HSE12s predicts that orthorhombic V-Zn-Fe compound V₂Zn₅Fe in C222 (remark: doubtful: the cell isn't fully relaxed; another spin order may be lower) has a magnetic moment per formula unit of 8.19 μB.
DFT-r2SCAN predicts that rhombohedral Mn-Cu-Ga compound Mn₃Cu₃Ga₂ in R3m has a magnetic moment per formula unit of 3.99 μB.
DFT-r2SCAN predicts that LaMnZn in P4/nmm (remark: the magnetic order is undecided) has a magnetic moment per formula unit of 4.0 μB.
DFT-r2SCAN gives trigonal erbium yttrium chloride ErYCl₆ in P3̄ (remark: 4f moments left out) a magnetic moment per formula unit of 0.00 μB.